Sn2PbSi3C4Ge2 in P1 | DFT (r2SCAN) | unit-cell volume 202.5 Å³ | number of atoms in the cell 12 | volume per atom 16.87 Å³
CdCN₂ in I-4m2, no. 119 | rev-vdW-DF2 | unit cell volume 136.9 Å³ | number of atoms in the cell 8 | volume per atom 17.11 Å³
ZrRu₂Si in Fm-3m, no. 225 | DFT (r2SCAN) | unit cell volume 236.1 Å³ | number of formula units Z 4
Tl₂Ba₂CaCu₂O₈ in I4/mmm, no. 139 | DFT-PBE | volume of the conventional unit cell (Z = 2) 457.8 Å³ | volume per atom 15.26 Å³
SnSi3CGe3 in Cm | GFN1-xTB (tight binding) | cell volume V (16 atoms) 324.9 Å³
K₂TeI₂Cl₄ in I4/m, no. 87 | DFT (r2SCAN) | cell volume V (18 atoms) 629.5 Å³
GaAl₃P₃Sb in Amm2, no. 38 | vdW-DF-cx | conventional cell volume 359.9 Å³ | number of formula units Z 2
YPd₆P₄ in P-6m2, no. 187 | DFT (r2SCAN) | volume of the unit cell (Z = 1) 170.3 Å³ | volume per atom 15.48 Å³
L12 LaSn₃ in Pm-3m, no. 221 | DFT (LDA) | unit-cell volume (Z = 1) 104.5 Å³
ThTe3O8 in Ia-3 | hybrid DFT (HSE06) | volume of the conventional unit cell (96 atoms) 1744 Å³
ordered Na₀.₅Li₀.₅MoOBrF₄ in P-1, no. 2 | r2SCAN+rVV10 | unit cell volume (32 atoms) 500.8 Å³
Sr2CaPd3Si6 in C2/m | vdW-DF3-opt2 (remark: doubtful: it relaxed to a cell whose proportions differ from the given one's by over 8%) | volume of the conventional unit cell (24 atoms) 482.5 Å³ | volume per atom 20.10 Å³
LuMgBC₂ in R3m, no. 160 | DFT (r2SCAN) | unit-cell volume (hexagonal axes, Z = 3) 221.4 Å³ | volume per atom 14.76 Å³
pyrochlore-type La₂Zr₂O₇ | DFT (r2SCAN) | unit-cell volume (Z = 8) 1265 Å³
IrRh2Fe3Pd2 in Fmmm | DFT-PBEsol | volume of the conventional unit cell 424.1 Å³ | number of atoms in the cell 32
La₂Y₂Ge₂O in I4/mmm, no. 139 | DFT-PBEsol | unit cell volume 330.2 Å³ | number of atoms in the cell 14
trigonal Te in P3121 | LAK (remark: doubtful: it relaxed to a cell whose proportions differ from the given one's by over 8%) | volume of the unit cell 126.3 Å³ | number of atoms in the cell 3
Mg₂AsI in R3m, no. 160 | DFT-PBEsol | unit cell volume (hexagonal axes) 374.4 Å³ | number of formula units Z 3
K₂ZrO₃ in Pnma, no. 62 | DFT (r2SCAN) | unit cell volume (Z = 4) 427.4 Å³ | volume per atom 17.81 Å³
YRhIn in P-62m, no. 189 | DFT (r2SCAN) | unit cell volume 190.2 Å³ | number of formula units Z 3
HfZr2Ti2N5 in C2/m | DFT-PBE | unit cell volume 222.6 Å³ | number of atoms in the cell 20
Li₃UO₄ in I4/mmm, no. 139 | r2SCAN+U | unit-cell volume 167.4 Å³ | number of formula units Z 2
Rb₂AcYTe₄ in P2/m, no. 10 | DFT-PBEsol | volume of the conventional unit cell 312.7 Å³ | number of atoms in the cell 8 | volume per atom 39.09 Å³
LiAgC₂ in P-6m2, no. 187 | DFT (r2SCAN) | cell volume (Z = 1) 65.54 Å³